AgIn0.5As0.5Se2 [R-3m], substitutionally disordered alloy / DFT (r2SCAN) / enthalpy of mixing: -16.9 meV atom⁻¹ / regular-solution interaction parameter: -0.270 eV per shared site / calculated density: 6.61 g/cm³ / V/V_Vegard − 1: 3.1 %
AgGa0.9In0.1O2 [R-3m], random alloy / DFT (r2SCAN) / enthalpy of mixing: 8.4 meV atom⁻¹ / regular-solution interaction parameter: 0.372 eV per shared site / calculated density: 7.27 g/cm³ / V/V_Vegard − 1: -0.1 %
TaVC [P-3m1], substitutionally disordered alloy / DFT (r2SCAN) / enthalpy of mixing: 52.8 meV atom⁻¹ / regular-solution interaction parameter: 0.317 eV per shared site / calculated density: 10.89 g/cm³ / V/V_Vegard − 1: 1.5 %